DFT results

* ZnBe4Se5 (No. 82), (120)-oriented surface: r²SCAN surface formation energy 0.5 J/m2
* CaAu4ZnIn2 (No. 166): r²SCAN Zn quadrupolar coupling constant CQ (absolute value) 8.54 MHz, position of the highest-frequency peak in the zinc NQR spectrum 2.56 MHz, electric field gradient (EFG) Vzz at indium nuclei 7.39 ×10²¹ V/m², In quadrupolar asymmetry parameter ηQ 0.00, In quadrupolar coupling constant CQ (absolute value) 138 MHz, position of the highest-frequency peak in the indium NQR spectrum 23.0 MHz
* K2PrIO6 (No. 225): r²SCAN distance between the nearest iodine and oxygen atoms 1.88 Å, distance between the nearest praseodymium and oxygen atoms 2.35 Å, distance between the nearest potassium and oxygen atoms 3.00 Å
* Mg3Cd3Zn4Sn2 (I4/mmm): BEEF-vdW atomic volume 21 A^3/atom